First-principles data

LiCoPaO4 in Imma, No. 74 was studied in r2SCAN+U shifted to the HSE06 gap, where its optical absorption edge at 1 μm⁻¹ (direct transitions only) equals 4.52 eV, its calculated offset of the absorption onset above the band gap equals 0.14 eV, its optical absorption edge at 10 μm⁻¹ (direct transitions only) equals 4.81 eV, its α_dir(589 nm) equals 0.00 per μm and its ideal solar cell efficiency for a 0.5 μm thick absorber with direct absorption only equals 0.0 %.
C14H22CoN4O10 in P-1 was studied in r2SCAN+rVV10 shifted to the HSE06 gap, where its optical absorption edge at 1 μm⁻¹ (direct transitions only) equals 5.11 eV, its calculated offset of the absorption onset above the band gap equals 0.69 eV, its optical absorption edge at 10 μm⁻¹ (direct transitions only) equals 6.75 eV, its α_dir(589 nm) equals 0.00 per μm and its ideal solar cell efficiency for a 0.5 μm thick absorber with direct absorption only equals 0.0 %.
CsK3In2Cl6 in C2/m was studied in r2SCAN+rVV10 shifted to the HSE06 gap, where its optical absorption edge at 1 μm⁻¹ (direct transitions only) equals 4.33 eV, its calculated offset of the absorption onset above the band gap equals 0.09 eV, its optical absorption edge at 10 μm⁻¹ (direct transitions only) equals 4.42 eV, its α_dir(589 nm) equals 0.00 per μm and its ideal solar cell efficiency for a 0.5 μm thick absorber with direct absorption only equals 0.0 %.
Within r2SCAN shifted to the HSE06 gap, Cs2Cu(CO3)2 in C2/m is found to have an optical absorption edge at 1 μm⁻¹ (direct transitions only) of 3.81 eV, a calculated offset of the absorption onset above the band gap of 0.08 eV, an optical absorption edge at 10 μm⁻¹ (direct transitions only) of 3.81 eV, an α_dir(589 nm) of 0.00 per μm and an ideal solar cell efficiency for a 0.5 μm thick absorber with direct absorption only of 0.2 %.
Li4P2O8·4H2O in P21/c, No. 14 was studied in r2SCAN shifted to the HSE06 gap, where its optical absorption edge at 1 μm⁻¹ (direct transitions only) equals 6.82 eV, its calculated offset of the absorption onset above the band gap equals 0.49 eV, its optical absorption edge at 10 μm⁻¹ (direct transitions only) equals 7.43 eV, its α_dir(589 nm) equals 0.00 per μm and its ideal solar cell efficiency for a 0.5 μm thick absorber with direct absorption only equals 0.0 %.
Within r2SCAN shifted to the HSE06 gap, Na2CuHgF6 in P21/c, No. 14 is found to have an optical absorption edge at 1 μm⁻¹ (direct transitions only) of 4.22 eV, a calculated offset of the absorption onset above the band gap of 0.07 eV, an optical absorption edge at 10 μm⁻¹ (direct transitions only) of 5.67 eV, an α_dir(589 nm) of 0.00 per μm and an ideal solar cell efficiency for a 0.5 μm thick absorber with direct absorption only of 0.0 %.
alpha-Ca(BH4)2 in Fddd, No. 70 was studied in r2SCAN shifted to the HSE06 gap, where its optical absorption edge at 1 μm⁻¹ (direct transitions only) equals 6.85 eV, its calculated offset of the absorption onset above the band gap equals 0.57 eV, its optical absorption edge at 10 μm⁻¹ (direct transitions only) equals 7.21 eV, its α_dir(589 nm) equals 0.00 per μm and its ideal solar cell efficiency for a 0.5 μm thick absorber with direct absorption only equals 0.0 %.
C11H16Cl3N5Pd in P-1, No. 2 was studied in r2SCAN+rVV10 shifted to the HSE06 gap, where its optical absorption edge at 1 μm⁻¹ (direct transitions only) equals 4.12 eV, its calculated offset of the absorption onset above the band gap equals 0.26 eV, its optical absorption edge at 10 μm⁻¹ (direct transitions only) equals 5.00 eV, its α_dir(589 nm) equals 0.00 per μm and its ideal solar cell efficiency for a 0.5 μm thick absorber with direct absorption only equals 0.0 %.